Simulation summary

According to DFT-r2SCAN, Rh2ZnGa [Pmma] has a unit cell volume (8 atoms) of 107.0 Å³.
According to r²SCAN+rVV10, Nb2Se3 [P63/mmc] has a volume of the conventional unit cell of 202.2 Å³ and a number of atoms in the cell of 10.